Simulation summary

crystal & symmetry & case & theory & remark & result \\
\hline
amorphous Hf69Y17Si9Al5 oxide & - & - & r2SCAN+rVV10 & a learned potential made the glass & gravimetric density 8.031 g/cc; elastic modulus 148.927 GPa; average cation CN 6.215; bond length (mean) 2.110 Å; formation energy E_f -3.670 eV atom⁻¹ \\
cubic GeO3Si & Pm-3m, No. 221 & - & HSE06 & - & atomic volume 9.1 Å3/atom \\
Rb2CdCr2O8·2H2O & P-1 & - & r2SCAN & - & electron effective mass mn* (density of states) 4.7 m_0; effective DOS Nc (T = 300 K) 2.6e+20 cm^-3; energy separation between the two lowest conduction bands 0.05 eV; effective hole mass 5.7 m_0; density of states effective mass of holes 4.5 m_0; effective density of states at the valence band edge at 300 K 2.4e+20 cm^-3 \\
tetragonal Co3Ni2Pt & P4/mmm, No. 123 & - & EAM (force field) & - & single-crystal elastic constant C44 102.7 GPa; polycrystalline Poisson's ratio ν (Hill average) 0.345; vL (polycrystal) 4.781 km s⁻¹; polycrystalline transverse sound velocity 2.323 km s⁻¹; Debye temperature ΘD from the average sound velocity 343.3 K \\
germanium/AlxGa1−xAs (x = 0.0625) heterojunction, coherently strained to (110)-oriented GaAs & - & - & HSE06+SOC & - & valence band offset (first layer relative to the second layer) 0.628 eV; computed energy gap of the first layer 0.711 eV; computed energy gap of the second layer 1.377 eV \\
orthorhombic AgF4H2 & Fddd, No. 70 & - & r2SCAN+rVV10 & - & electron effective mass along the a axis 4.7 m_0; electron effective mass along c 22 m_0 \\
Fm-3m NaF(100) on Pbca HfO2(010) & - & - & r2SCAN+rVV10 & - & work of separation W_sep 0.826 J/m^2; minimum atom–atom distance between film and substrate 2.06 Å; interfacial dipole -2.83 eV \\
cubic zirconium nitride (100)/tetragonal magnesium fluoride (100) stack & - & - & r2SCAN+rVV10 & - & minimum atom–atom distance between film and substrate 2.28 Å; interfacial dipole -1.34 eV \\
Bi2OsO6 & P-1 & - & r2SCAN & - & ΔHf -1.24 eV atom⁻¹ \\
rhombohedral B2CsH8K & R-3m, No. 166 & - & r2SCAN & - & electron effective mass mn* (density of states) 1.5 m_0; effective DOS Nc (T = 300 K) 4.4e+19 cm^-3; energy separation between the two lowest conduction bands 1.56 eV; effective hole mass 4.5 m_0; density of states effective mass of holes 5.7 m_0; effective density of states at the valence band edge at 300 K 3.4e+20 cm^-3 \\
LaFeSi2 & P-1 & - & r2SCAN & - & occupation n_5d per La atom 2.4; occupied La 5d band centre relative to EF -2.72 eV; occupation n_4f per La atom 0.2; occupied La 4f band centre relative to EF -1.85 eV; occupation n_3d per Fe atom 6.9; occupied Fe 3d band centre relative to EF -2.19 eV \\
cubic GaIr2Sc & Fm-3m, No. 225 & - & PBEsol & - & atomic volume 14.8 Å3/atom \\
ramsdellite O2Ti & Pnma, No. 62 & -1% (100) biaxial strain & PBEsol & - & strain energy 1.774 meV/atom; avg. in-plane stress (+ = tension) -2.388 GPa \\
tetragonal Al10CaCr2 & P4/nmm, No. 129 & - & r2SCAN & - & mean Bader atomic volume of calcium 13.6 Å^3; mean Bader atomic volume of chromium 17.6 Å^3; mean Bader atomic volume of aluminum 16.7 Å^3 \\
monoclinic Li3MnO6Te & C2, No. 5 & - & r2SCAN+U & - & atomic volume 10.2 Å3/atom \\
cubic NTaTi3 & Pm-3m, No. 221 & - & r2SCAN & - & modulus of rigidity 97 GPa; Young's modulus E 248 GPa \\
orthorhombic Ba3O7Sr4 & Immm, No. 71 & - & r2SCAN & - & strongest infrared line wavenumber 105 1/cm; intensity of the strongest infrared line 1896 km/mol; total infrared absorption intensity 9588 km/mol; highest polar LO phonon frequency 451 1/cm \\
tetragonal LaO8Si2Ta & I-4, No. 82 & - & LDA & doubtful: it includes the strain energy of another functional's geometry & ΔHf -3.26 eV atom⁻¹ \\
tetragonal CoFe2Pd & I4/mmm, No. 139 & - & r2SCAN & - & computed band gap 0.00 eV \\
tetragonal BaKO12Sc2Sr2W2 & P-4m2, No. 115 & - & r2SCAN+rVV10 & - & spin polarization of the current (negative for minority spin) 0.00 %; rms Fermi velocity 3.70 10⁵ m/s; minimum plasma frequency over all directions 2.43 eV; electron mean free path–resistivity product λρ_0 30.6 10⁻¹⁶ Ω m²; resistivity–mean free path product along the most favorable axis 30.2 10⁻¹⁶ Ω m²; ρλ figure of merit along the least favorable axis 30.7 10⁻¹⁶ Ω m² \\
hexagonal SSeV & P63mc, No. 186 & - & r2SCAN+rVV10 & - & modulus of rigidity 27 GPa; Young's modulus E 68 GPa \\
Sr2Ir & Fm-3m & - & r2SCAN & - & visible transmittance T_vis at a film thickness of 10 nm 50 %; average interband ε₂ between 800 and 2500 nm 6.5 \\
LaPS4 & I41/acd & N on S's site, site 32g at 0.07 0.0 0.84 & r2SCAN+rVV10 with HSE06 band edges & - & acceptor ionization energy (0/−) 0.90 eV; E_CBM - E(0/−) 2.63 eV \\
BeHg3TeS3 & R3m & - & optB88-vdW & - & ΔHf -0.33 eV atom⁻¹ \\
orthorhombic TaV4Zr & Pmma, No. 51 & (2,2) superlattice & PBEsol & - & atomic volume 15.3 Å3/atom \\
monoclinic Cd2Mg2STe3 & Cm, No. 8 & -1.2% (001) biaxial strain & r2SCAN & - & static k value 8.7 \\
hexagonal BrCsF2 & P63/mmc, No. 194 & - & HSE06 & - & atomic volume 32.2 Å3/atom \\
β-Mo2N (001)/hexagonal aluminum nitride (10-10) stack & - & - & r2SCAN+rVV10 with HSE06 band edges & this method failed a lab check: a barrier's change between two metals on one substrate & Schottky barrier Φn 2.86 eV; Schottky barrier Φp 2.78 eV \\
Pd4Ag3Bi2 & P-3m1 & - & r2SCAN & - & Re(ε) at 633 nm -2.5; imaginary relative permittivity (2nk) at 633 nm 16 \\
rhombohedral Ag2Cl6CsY & R-3, No. 148 & - & TM & - & conduction-band effective mass 0.47 m_0 \\
monoclinic S3SbSc & P21/m, No. 11 & - & r2SCAN+rVV10 & - & κ_lat along the a axis at 300 K from the phonon Boltzmann equation in r2SCAN 5.61 W/m·K; lattice thermal conductivity along the b axis at 300 K (BTE, r2SCAN) 8.75 W/m·K; κL along c at 300 K (r2SCAN-BTE) 1.31 W/m·K; Λ at κ_cum/κL = 0.5 (r2SCAN phonon BTE, 300 K) 65.2 nm; lattice contribution to the thermal conductivity at 300 K (directional average, single isotope per element, r2SCAN + BTE) 5.24 W/m·K; τ_4ph⁻¹/τ_tot⁻¹ for heat-carrying modes (r2SCAN-BTE, T = 300 K) 3.9 % \\
orthorhombic IrY3 & Pnma, No. 62 & - & r2SCAN & - & K0 63 GPa \\